First-principles data

Compound & Symmetry & Theory & Remark & Result \\
\hline
Ti$_{2}$VC$_{2}$N & No. 12 & DFT (PBEsol) & doubtful: it relaxed to a cell whose proportions differ from the given one's by over 8% & volume of the conventional unit cell (Z = 2) 111.7 Å³; volume per atom 9.306 Å³ \\
GdSn$_{3}$ & No. 221 & MACE-MPA-0 (machine-learned potential) & not the ground state & volume of the conventional unit cell 105.4 Å³; number of atoms in the cell 4 \\
Na$_{2}$TcO$_{4}$ & No. 227 & r2SCAN meta-GGA & - & unit cell volume 740.9 Å³; number of atoms in the cell 56; volume per atom 13.23 Å³ \\
Zr$_{3}$NiO & No. 63 & MS-B86bl & - & unit cell volume (Z = 4) 321.1 Å³ \\
Sb$_{3}$AsS$_{6}$ & No. 26 & HSE06+D3 & - & cell volume V (Z = 2) 445.2 Å³ \\
LiCrGe$_{2}$O$_{6}$ & No. 15 & r²SCAN+rVV10 & - & conventional cell volume 440.3 Å³; number of formula units Z 4 \\
LiSrSb & P4/nmm & HSE12 & - & conventional cell volume (Z = 2) 166.0 Å³ \\
La$_{3}$Co$_{4}$Ge$_{2}$Si$_{2}$ & No. 139 & r2SCAN meta-GGA & - & volume of the unit cell 412.5 Å³; number of atoms in the cell 22; volume per atom 18.75 Å³ \\